Formula	Symmetry	Method	Result
rock-salt cadmium telluride	-	RPBE+SOC	density of states within about 0.2 eV of the Fermi level 0.431 states/eV per atom; mean Fermi velocity 5.073 10⁵ m/s
LiAu5	F-43m	DFT (PBEsol)	density of states within about 0.2 eV of the Fermi level 0.199 states/eV per atom; shear modulus (Hill average) 33.26 GPa; Young's modulus (Hill average) 91.41 GPa; elastic constant C11 146.7 GPa; elastic constant C12 108.4 GPa; elastic constant C44 48.13 GPa
Cu2IrTa	P4/mmm	DFT (PBEsol)	density of states within about 0.2 eV of the Fermi level 0.911 states/eV per atom; mean Fermi velocity 3.569 10⁵ m/s; shear modulus (Hill average) 57.75 GPa; Young's modulus (Hill average) 159.6 GPa; elastic constant C11 305.2 GPa; elastic constant C12 256.7 GPa
AgMo	Pmma	revTPSS	density of states within about 0.2 eV of the Fermi level 0.809 states/eV per atom; mean Fermi velocity 3.893 10⁵ m/s